DFT results

r²SCAN+rVV10 gives the Zr$_{3}$O(0001)/BaTiSi$_{3}$O$_{9}$(11$\bar{2}$0) interface (remark: this method failed a lab check: work of separation) a W$_{sep}$ of 2.29 J m-2.

r²SCAN+rVV10 predicts that the NiSb(10$\bar{1}$0)/YCuO$_{2}$(10$\bar{1}$0) interface, fit 2 (remark: this method failed a lab check: work of separation) has a W$_{sep}$ of 0.527 J m-2.

r²SCAN+rVV10 gives P21/m ZrSe3(001) on I-42d ZnGeP2(110) a W$_{sep}$ of 0.34 J m-2, a shortest nearest-neighbor distance across the interface of 3.09 Å and an interface dipole potential step ΔV of -0.50 eV.

r²SCAN+rVV10 predicts that the ZnSnAs$_{2}$(101)/MoSe$_{2}$(0001) interface has a W$_{sep}$ of 0.215 J m-2, a shortest nearest-neighbor distance across the interface of 3.15 Å and an interface dipole potential step ΔV of -0.0351 eV.

r²SCAN+rVV10 predicts that the YScO$_{3}$(110)/FeP$_{2}$(001) interface, fit 2 has a W$_{sep}$ of 1.75 J m-2, a shortest nearest-neighbor distance across the interface of 1.67 Å and an interface dipole potential step ΔV of -0.919 eV.

r²SCAN+rVV10 predicts that the Sm(0001)/tetragonal MoO$_{2}$(100) interface has a W$_{sep}$ of 3.41 J m-2, a shortest nearest-neighbor distance across the interface of 2.18 Å and a work function of Sm minus that of MoO$_{2}$ of -2.89 eV.

r²SCAN+rVV10 gives Fm-3m VN(100) on R-3m ScAlCO(10-11) (remark: this method failed a lab check: work of separation) a W$_{sep}$ of 1.68 J m-2.

r²SCAN+rVV10 predicts that the BaNbO$_{3}$(110)/Hf$_{5}$Al$_{3}$N(10$\bar{1}$0) interface has a W$_{sep}$ of 1.93 J m-2, a shortest nearest-neighbor distance across the interface of 1.88 Å and a work function of BaNbO$_{3}$ minus that of Hf$_{5}$Al$_{3}$N of -1.47 eV.

r²SCAN+rVV10 gives the tetragonal HfO$_{2}$(001)/Ag$_{2}$BaGeS$_{4}$(001) interface a W$_{sep}$ of 0.534 J m-2, a shortest nearest-neighbor distance across the interface of 2.55 Å and an interface dipole potential step ΔV of -0.0677 eV.

r²SCAN+rVV10 predicts that the rhombohedral BaTiO$_{3}$(11$\bar{2}$0)/cubic GaN(110) interface has a W$_{sep}$ of 1.28 J m-2, a shortest nearest-neighbor distance across the interface of 1.92 Å and an interface dipole potential step ΔV of -1.33 eV.

r²SCAN+rVV10 predicts that the YPtSb(110)/NaHoS$_{2}$(10$\bar{1}$4) interface has a W$_{sep}$ of 0.906 J m-2, a shortest nearest-neighbor distance across the interface of 2.55 Å and an interface dipole potential step ΔV of 0.581 eV.

r²SCAN+rVV10 predicts that the NbB$_{2}$(10$\bar{1}$1)/Cd(0001) interface has a W$_{sep}$ of 1.41 J m-2, a shortest nearest-neighbor distance across the interface of 2.50 Å and a work function of NbB$_{2}$ minus that of Cd of 0.48 eV.

r²SCAN+rVV10 predicts that the Cu$_{2}$HgGeS$_{4}$(001)/Bi$_{2}$O$_{3}$(10$\bar{1}$) interface has a W$_{sep}$ of 0.480 J m-2, a shortest nearest-neighbor distance across the interface of 1.95 Å and an interface dipole potential step ΔV of 0.885 eV.

r²SCAN+rVV10 gives the In(001)/Cu$_{3}$PSe$_{4}$(110) interface (remark: this method failed a lab check: work of separation) a W$_{sep}$ of 0.523 J m-2.

r²SCAN+rVV10 gives the AlP(110)/Y$_{3}$TaO$_{7}$(100) interface a W$_{sep}$ of 1.22 J m-2, a shortest nearest-neighbor distance across the interface of 1.77 Å and an interface dipole potential step ΔV of 2.33 eV.

r²SCAN+rVV10 gives P-3m1 Sc2C(01-11) on C2/c SrSiO3(10-1) (remark: this method failed a lab check: work of separation) a W$_{sep}$ of 0.997 J m-2.

r²SCAN+rVV10 predicts that the V(110)/Zn$_{2}$SiO$_{4}$(11$\bar{2}$0) interface (remark: this method failed a lab check: work of separation) has a W$_{sep}$ of 3.02 J m-2.

r²SCAN+rVV10 gives the K(110)/K$_{2}$S(111) interface (remark: this method failed a lab check: work of separation) a W$_{sep}$ of 0.165 J m-2.

r²SCAN+rVV10 gives Fm-3m PrN(100) on P-3c1 Mg4Ta2O9(0001) a W$_{sep}$ of 1.24 J m-2, a shortest nearest-neighbor distance across the interface of 2.04 Å and an interface dipole potential step ΔV of 1.25 eV.

r²SCAN+rVV10 predicts that the PbCl$_{2}$(001)/WSe$_{2}$(0001) interface has a W$_{sep}$ of 0.280 J m-2, a shortest nearest-neighbor distance across the interface of 3.39 Å and an interface dipole potential step ΔV of 0.0534 eV.

r²SCAN+rVV10 predicts that P63/mmc Mg(10-11) on P3121 Te(10-10) (remark: this method failed a lab check: work of separation) has a W$_{sep}$ of 1.32 J m-2.

r²SCAN+rVV10 gives the Fe(100)/Cu$_{2}$ZnGeSe$_{4}$(001) interface (remark: this method failed a lab check: work of separation) a W$_{sep}$ of 1.80 J m-2.

r²SCAN+rVV10 gives the orthorhombic SrZrO$_{3}$(010)/monoclinic Ga$_{2}$O$_{3}$(100) interface a W$_{sep}$ of 1.96 J m-2, a shortest nearest-neighbor distance across the interface of 1.99 Å and an interface dipole potential step ΔV of -1.45 eV.

r²SCAN+rVV10 predicts that the InGaSb$_{2}$(100) [zincblende (110)]/MoSe$_{2}$(0001) interface has a W$_{sep}$ of 0.24 J m-2, a shortest nearest-neighbor distance across the interface of 3.39 Å and an interface dipole potential step ΔV of -0.10 eV.